First-principles data

Within r²SCAN, Ta3Al3B in Fd-3m is found to have a PDOS(E_F) of tantalum 5d orbitals per eV per atom of Ta of 0.46, a PDOS(E_F) of aluminum 3p orbitals per eV per atom of Al of 0.11 and a PDOS(E_F) of boron 2p orbitals per eV per atom of B of 0.11.

Within r²SCAN, Zr4NiGa in I422 is found to have a PDOS(E_F) of zirconium 4d orbitals per eV per atom of Zr of 1.25, a PDOS(E_F) of nickel 3d orbitals per eV per atom of Ni of 0.60, a PDOS(E_F) of gallium 4s orbitals per eV per atom of Ga of 0.026 and a PDOS(E_F) of gallium 4p orbitals per eV per atom of Ga of 0.36.

Hf3Pt2Al4 in C2/m was studied in r²SCAN, where its PDOS(E_F) of hafnium 5d orbitals per eV per atom of Hf equals 0.86, its PDOS(E_F) of platinum 5d orbitals per eV per atom of Pt equals 0.28 and its PDOS(E_F) of aluminum 3p orbitals per eV per atom of Al equals 0.19.

Ti2Ir3Al in Cmmm was studied in r²SCAN, where its PDOS(E_F) of titanium 3d orbitals per eV per atom of Ti equals 1.16, its PDOS(E_F) of iridium 5d orbitals per eV per atom of Ir equals 0.70 and its PDOS(E_F) of aluminum 3p orbitals per eV per atom of Al equals 0.15.

Ba2CaCu2 in P4/mbm was studied in r²SCAN, where its PDOS(E_F) of barium 5d orbitals per eV per atom of Ba equals 0.72, its PDOS(E_F) of calcium 3d orbitals per eV per atom of Ca equals 0.48 and its PDOS(E_F) of copper 3d orbitals per eV per atom of Cu equals 0.038.

NiPt5Ga2 in Pbam was studied in r²SCAN, where its PDOS(E_F) of nickel 3d orbitals per eV per atom of Ni equals 0.78, its PDOS(E_F) of platinum 5d orbitals per eV per atom of Pt equals 0.39, its PDOS(E_F) of gallium 4s orbitals per eV per atom of Ga equals 0.15 and its PDOS(E_F) of gallium 4p orbitals per eV per atom of Ga equals 0.11.

Sc2TiRu5Si2 in P4/mbm was studied in r²SCAN, where its PDOS(E_F) of scandium 3d orbitals per eV per atom of Sc equals 0.50, its PDOS(E_F) of titanium 3d orbitals per eV per atom of Ti equals 0.52, its PDOS(E_F) of ruthenium 4d orbitals per eV per atom of Ru equals 0.82 and its PDOS(E_F) of silicon 3p orbitals per eV per atom of Si equals 0.25.

Mg3Ag3Al2 in Immm was studied in r²SCAN, where its PDOS(E_F) of silver 4d orbitals per eV per atom of Ag equals 0.035 and its PDOS(E_F) of aluminum 3p orbitals per eV per atom of Al equals 0.29.

Within r²SCAN, SrCu2Zn5 in Immm is found to have a PDOS(E_F) of strontium 4d orbitals per eV per atom of Sr of 0.84, a PDOS(E_F) of copper 3d orbitals per eV per atom of Cu of 0.073 and a PDOS(E_F) of zinc 3d orbitals per eV per atom of Zn of 0.007.

Ti2NbPt in P42/mmc was studied in r²SCAN, where its PDOS(E_F) of titanium 3d orbitals per eV per atom of Ti equals 0.76, its PDOS(E_F) of niobium 4d orbitals per eV per atom of Nb equals 0.51 and its PDOS(E_F) of platinum 5d orbitals per eV per atom of Pt equals 0.22.

Mg2In in Pnma was studied in r²SCAN, where its PDOS(E_F) of indium 5s orbitals per eV per atom of In equals 0.090 and its PDOS(E_F) of indium 5p orbitals per eV per atom of In equals 0.47.

Within r²SCAN, YSc5 in Cm is found to have a PDOS(E_F) of yttrium 4d orbitals per eV per atom of Y of 0.73 and a PDOS(E_F) of scandium 3d orbitals per eV per atom of Sc of 0.77.

Within r²SCAN, Sc6O2N in R-3 is found to have a PDOS(E_F) of scandium 3d orbitals per eV per atom of Sc of 0.58, a PDOS(E_F) of oxygen 2p orbitals per eV per atom of O of 0.033 and a PDOS(E_F) of nitrogen 2p orbitals per eV per atom of N of 0.028.

Within r2SCAN+rVV10, AuVTe4 in P2/m is found to have a PDOS(E_F) of gold 5d orbitals per eV per atom of Au of 0.019, a PDOS(E_F) of vanadium 3d orbitals per eV per atom of V of 0.83, a PDOS(E_F) of tellurium 5s orbitals per eV per atom of Te of 0.004 and a PDOS(E_F) of tellurium 5p orbitals per eV per atom of Te of 0.15.

NaRhBi in P4/nmm was studied in r²SCAN, where its PDOS(E_F) of rhodium 4d orbitals per eV per atom of Rh equals 1.02, its PDOS(E_F) of bismuth 6s orbitals per eV per atom of Bi equals 0.073 and its PDOS(E_F) of bismuth 6p orbitals per eV per atom of Bi equals 0.80.

Within r²SCAN, Mn3Al in Fm-3m is found to have a PDOS(E_F) of manganese 3d orbitals per eV per atom of Mn of 0.69 and a PDOS(E_F) of aluminum 3p orbitals per eV per atom of Al of 0.39.

Within r²SCAN, IrAu5Zn6 in C2/m is found to have a PDOS(E_F) of iridium 5d orbitals per eV per atom of Ir of 0.54, a PDOS(E_F) of gold 5d orbitals per eV per atom of Au of 0.065 and a PDOS(E_F) of zinc 3d orbitals per eV per atom of Zn of 0.007.

Within r²SCAN, PtSnSi in R-3m is found to have a PDOS(E_F) of platinum 5d orbitals per eV per atom of Pt of 0.18, a PDOS(E_F) of tin 5s orbitals per eV per atom of Sn of 0.055, a PDOS(E_F) of tin 5p orbitals per eV per atom of Sn of 0.39 and a PDOS(E_F) of silicon 3p orbitals per eV per atom of Si of 0.27.

Within r²SCAN, Sr2Au4AlSn3 in P-4m2 is found to have a PDOS(E_F) of strontium 4d orbitals per eV per atom of Sr of 0.40, a PDOS(E_F) of gold 5d orbitals per eV per atom of Au of 0.10, a PDOS(E_F) of aluminum 3p orbitals per eV per atom of Al of 0.41, a PDOS(E_F) of tin 5s orbitals per eV per atom of Sn of 0.048 and a PDOS(E_F) of tin 5p orbitals per eV per atom of Sn of 0.48.

SrYPd2Al4 in Amm2 was studied in r²SCAN, where its PDOS(E_F) of strontium 4d orbitals per eV per atom of Sr equals 0.50, its PDOS(E_F) of yttrium 4d orbitals per eV per atom of Y equals 0.93, its PDOS(E_F) of palladium 4d orbitals per eV per atom of Pd equals 0.14 and its PDOS(E_F) of aluminum 3p orbitals per eV per atom of Al equals 0.43.

Within r²SCAN, La3Ga2 in P4/mbm is found to have a PDOS(E_F) of lanthanum 5d orbitals per eV per atom of La of 0.95, a PDOS(E_F) of lanthanum 4f orbitals per eV per atom of La of 0.092, a PDOS(E_F) of gallium 4s orbitals per eV per atom of Ga of 0.016 and a PDOS(E_F) of gallium 4p orbitals per eV per atom of Ga of 0.57.

Within r²SCAN, Mg2BiSe in R-3m is found to have a PDOS(E_F) of bismuth 6s orbitals per eV per atom of Bi of 0.011, a PDOS(E_F) of bismuth 6p orbitals per eV per atom of Bi of 0.82 and a PDOS(E_F) of selenium 4p orbitals per eV per atom of Se of 0.016.

Within r²SCAN, Y4Mg3Ag10 in Cmce is found to have a PDOS(E_F) of yttrium 4d orbitals per eV per atom of Y of 1.19 and a PDOS(E_F) of silver 4d orbitals per eV per atom of Ag of 0.039.

Within r²SCAN, La5YAl6 in Immm is found to have a PDOS(E_F) of lanthanum 5d orbitals per eV per atom of La of 0.35, a PDOS(E_F) of lanthanum 4f orbitals per eV per atom of La of 0.060, a PDOS(E_F) of yttrium 4d orbitals per eV per atom of Y of 0.29 and a PDOS(E_F) of aluminum 3p orbitals per eV per atom of Al of 0.16.

Within r²SCAN, LaTiIr2Al in I-4m2 is found to have a PDOS(E_F) of lanthanum 5d orbitals per eV per atom of La of 0.79, a PDOS(E_F) of lanthanum 4f orbitals per eV per atom of La of 0.091, a PDOS(E_F) of titanium 3d orbitals per eV per atom of Ti of 0.98, a PDOS(E_F) of iridium 5d orbitals per eV per atom of Ir of 0.33 and a PDOS(E_F) of aluminum 3p orbitals per eV per atom of Al of 0.53.

ordered LaNiGa0.5Al0.5 in Pm was studied in r²SCAN, where its PDOS(E_F) of lanthanum 5d orbitals per eV per atom of La equals 0.75, its PDOS(E_F) of lanthanum 4f orbitals per eV per atom of La equals 0.13, its PDOS(E_F) of nickel 3d orbitals per eV per atom of Ni equals 0.49, its PDOS(E_F) of gallium 4s orbitals per eV per atom of Ga equals 0.044, its PDOS(E_F) of gallium 4p orbitals per eV per atom of Ga equals 0.71 and its PDOS(E_F) of aluminum 3p orbitals per eV per atom of Al equals 0.65.

BaAg5Ga7 in Imm2 was studied in r²SCAN, where its PDOS(E_F) of barium 5d orbitals per eV per atom of Ba equals 0.38, its PDOS(E_F) of silver 4d orbitals per eV per atom of Ag equals 0.049, its PDOS(E_F) of gallium 4s orbitals per eV per atom of Ga equals 0.074 and its PDOS(E_F) of gallium 4p orbitals per eV per atom of Ga equals 0.25.

Within r²SCAN, ScAgZn4 in P6/mmm is found to have a PDOS(E_F) of scandium 3d orbitals per eV per atom of Sc of 1.23, a PDOS(E_F) of silver 4d orbitals per eV per atom of Ag of 0.052 and a PDOS(E_F) of zinc 3d orbitals per eV per atom of Zn of 0.009.

Within r²SCAN, Zr4Ga3Ge in Pmm2 is found to have a PDOS(E_F) of zirconium 4d orbitals per eV per atom of Zr of 0.82, a PDOS(E_F) of gallium 4s orbitals per eV per atom of Ga of 0.005, a PDOS(E_F) of gallium 4p orbitals per eV per atom of Ga of 0.12, a PDOS(E_F) of germanium 4s orbitals per eV per atom of Ge of 0.004 and a PDOS(E_F) of germanium 4p orbitals per eV per atom of Ge of 0.058.

Ca2Pd2Al in Immm was studied in r²SCAN, where its PDOS(E_F) of calcium 3d orbitals per eV per atom of Ca equals 0.27, its PDOS(E_F) of palladium 4d orbitals per eV per atom of Pd equals 0.14 and its PDOS(E_F) of aluminum 3p orbitals per eV per atom of Al equals 0.76.

PrCoC2 in Cc was studied in r²SCAN, where its PDOS(E_F) of praseodymium 5d orbitals per eV per atom of Pr equals 0.13, its PDOS(E_F) of cobalt 3d orbitals per eV per atom of Co equals 0.35 and its PDOS(E_F) of carbon 2p orbitals per eV per atom of C equals 0.057.

K3Ga2Sb2 in Immm was studied in r2SCAN+rVV10, where its PDOS(E_F) of gallium 4s orbitals per eV per atom of Ga equals 0.002, its PDOS(E_F) of gallium 4p orbitals per eV per atom of Ga equals 0.47, its PDOS(E_F) of antimony 5s orbitals per eV per atom of Sb equals 0.003 and its PDOS(E_F) of antimony 5p orbitals per eV per atom of Sb equals 0.30.